{"formula": "Zr3Co3ZnHg2", "sg": "Amm2", "xc": "r2SCAN", "remark": "doubtful", "volume of the conventional unit cell (18 atoms) [Å³]": 304.8}
{"formula": "GaBiO3", "sg": "Pmc2_1", "xc": "SevenNet-l3i5+D3(BJ) (machine-learned potential)", "volume of the conventional unit cell (Z = 2) [Å³]": 129.8}
{"formula": "In3Sb2As", "sg": "I-4m2", "xc": "LDA", "volume of the conventional unit cell [Å³]": 373.2, "number of atoms in the cell": 12}
{"formula": "MgSbO2F", "sg": "P2_1/m", "xc": "LDA", "volume of the conventional unit cell [Å³]": 126.9, "number of formula units Z": 2, "volume per atom [Å³]": 12.69}
{"formula": "Rb2IClF6", "sg": "P1", "xc": "r2SCAN", "volume of the conventional unit cell (10 atoms) [Å³]": 206.8}
{"formula": "Cu2O (red copper oxide)", "sg": "Pn-3m", "xc": "SevenNet-l3i5+D3(BJ) (machine-learned potential)", "volume of the conventional unit cell [Å³]": 75.42, "number of atoms in the cell": 6, "volume per atom [Å³]": 12.57}
{"formula": "L12 Ga3Sc", "sg": "Pm-3m", "xc": "PBEsol", "volume of the conventional unit cell [Å³]": 66.36, "number of formula units Z": 1}
{"formula": "scheelite-type sodium bismuth double tungstate", "sg": "I-4", "xc": "r2SCAN+rVV10", "volume of the conventional unit cell [Å³]": 311.8, "number of atoms in the cell": 24}
{"formula": "Sr2TiAlO6", "sg": "Fm-3m", "xc": "LDA", "volume of the conventional unit cell (40 atoms) [Å³]": 439.8, "volume per atom [Å³]": 10.99}
{"formula": "B2 RhSc", "sg": "Pm-3m", "xc": "HSEsol", "volume of the conventional unit cell (Z = 1) [Å³]": 32.08}
{"formula": "antifluorite Mg2Sn", "sg": "Fm-3m", "xc": "PET-OMAD-S (machine-learned potential)", "volume of the conventional unit cell (12 atoms) [Å³]": 305.9}
{"formula": "VN3S2Cl2", "sg": "P-1", "xc": "r2SCAN+rVV10", "volume of the conventional unit cell (16 atoms) [Å³]": 289.6, "volume per atom [Å³]": 18.10}
{"formula": "Mn3B4", "sg": "Immm", "xc": "PET-OMat-S (machine-learned potential)", "volume of the conventional unit cell [Å³]": 110.6, "number of atoms in the cell": 14}
{"formula": "NiLa2As", "sg": "Pnma", "xc": "HSE12", "volume of the conventional unit cell [Å³]": 396.3, "number of formula units Z": 4, "volume per atom [Å³]": 24.77}
{"formula": "Mo2WTaP4", "sg": "P-6m2", "xc": "PBE", "volume of the conventional unit cell [Å³]": 146.4, "number of formula units Z": 1, "volume per atom [Å³]": 18.30}
{"formula": "cubic aluminium nitride", "sg": "F-43m", "xc": "AM05", "volume of the conventional unit cell [Å³]": 84.17, "number of formula units Z": 4}